Calculations on rhombohedral KHI2 (R-3m) with WC yield a unit cell volume (hexagonal axes, 12 atoms) of 549.3 Å³. With r2SCAN+U, we obtain for triclinic Co5F12 (P-1) a volume of the unit cell (Z = 1) of 215.4 Å³.